* tetragonal LaRuCoSi2 (I-4m2, tetragonal): DFT-r2SCAN cell volume V 169.8 Å³, number of formula units Z 2
* wurtzite zinc sulfide (P63mc, hexagonal): DFT-PBEsol cell volume V 77.08 Å³, number of formula units Z 2